Computed values

monoclinic HfZr₂Ni₃PdAs₄ [Pm, No. 6]
functional: r²SCAN
mean Bader basin volume V_Bader of Hf: 13.6 Å³
mean Bader basin volume V_Bader of Zr: 13.7 Å³
mean Bader basin volume V_Bader of Ni: 13.0 Å³
mean Bader basin volume V_Bader of Pd: 18.0 Å³
mean Bader basin volume V_Bader of As: 20.8 Å³

monoclinic LaCrAl₁₁ [C2/m, No. 12]
functional: r²SCAN
mean Bader basin volume V_Bader of La: 22.3 Å³
mean Bader basin volume V_Bader of Cr: 17.1 Å³
mean Bader basin volume V_Bader of Al: 16.9 Å³